DFT results

At the MACE-MPA-0 (machine-learned potential) level, tetragonal CoAgCaAs2 [I-4m2] shows a cell volume V (10 atoms) of 191.6 Å³ and a volume per atom of 19.16 Å³.
According to PET-MAD-S 1.6 (machine-learned potential), trigonal rubidium hexafluoroplatinate(IV) [P-3m1] has a cell volume V of 145.8 Å³, a number of atoms in the cell of 9 and a volume per atom of 16.20 Å³.
At the DFT-LDA level, tetragonal HgTl2SiSe4 [I-42m] shows a cell volume V of 405.2 Å³, a number of atoms in the cell of 16 and a volume per atom of 25.32 Å³.
According to GGA-PBEsol, monoclinic AlScLa2O6 [C2/m] has a cell volume V of 238.9 Å³ and a number of formula units Z of 2.
According to PET-OMat-S (machine-learned potential), cubic Ni4RuFe3Nb4Mg4 [P-43m] has a cell volume V (16 atoms) of 228.5 Å³.
At the r²SCAN level, triclinic Cd2Au3AgO8 [P-1] shows a cell volume V (14 atoms) of 177.8 Å³.
According to r2SCAN+rVV10, monoclinic BiAu2BaSb [P21/m] has a cell volume V of 273.8 Å³ and a number of formula units Z of 2.
At the r²SCAN level, hexagonal strontium digallide [P6/mmm] shows a cell volume V (3 atoms) of 76.92 Å³.
At the SCAN+rVV10 level, perovskite strontium ferrate(IV) shows a cell volume V (5 atoms) of 55.65 Å³ and a volume per atom of 11.13 Å³.
At the GGA-PBEsol level, O3-ScNaO2 [R-3m] shows a cell volume V (hexagonal axes) of 139.5 Å³ and a number of atoms in the cell of 12.
According to DFT-LDA, tetragonal InZn2Sb2 [I4/mmm] has a cell volume V of 233.0 Å³ and a number of formula units Z of 2.
At the PET-OMat-S (machine-learned potential) level, V5Ga [Cmmm] shows a cell volume V (Z = 2) of 163.6 Å³.
According to GGA-PBEsol, rhombohedral GaCr2VO6 [R3] (remark: not the ground state) has a cell volume V (hexagonal axes, Z = 3) of 291.7 Å³.
At the DFT-LDA level, ThCr2Si2-type Fe2NpGe2 shows a cell volume V (Z = 2) of 148.3 Å³.
According to GGA-PBEsol, hexagonal CdTlZr4C2 [P-6m2] has a cell volume V (Z = 1) of 143.8 Å³.
According to GGA-PBEsol, Pt3Cu4Pb [P-1] has a cell volume V (Z = 1) of 114.4 Å³ and a volume per atom of 14.30 Å³.
At the r²SCAN level, cubic WV2Ti [Fm-3m] shows a cell volume V of 240.0 Å³, a number of formula units Z of 4 and a volume per atom of 15.00 Å³.
At the r²SCAN level, tetragonal OsBa3O7 [P4/mbm] shows a cell volume V (22 atoms) of 349.1 Å³.
At the HSE06+D3 level, monoclinic Cs2GeSe3 [C2/m] shows a cell volume V of 857.3 Å³, a number of atoms in the cell of 24 and a volume per atom of 35.72 Å³.
According to r2SCAN+U, inverse spinel nickel(II) aluminate [Imma] has a cell volume V (28 atoms) of 264.9 Å³.
According to PET-OMat-S+D3(BJ) (machine-learned potential), cubic double perovskite GaSr2SbO6 has a cell volume V (Z = 4) of 498.2 Å³.
According to DFT-LDA, monoclinic SnCsH2Br [Cm] has a cell volume V of 259.2 Å³ and a number of formula units Z of 2.
At the r2SCAN+rVV10 level, orthorhombic Cs2SiAs2 [Ibam] shows a cell volume V of 699.0 Å³, a number of formula units Z of 4 and a volume per atom of 34.95 Å³.
According to PET-OMat-S (machine-learned potential), orthorhombic Al6NiCoRu [Imm2] has a cell volume V of 284.1 Å³, a number of formula units Z of 2 and a volume per atom of 15.78 Å³.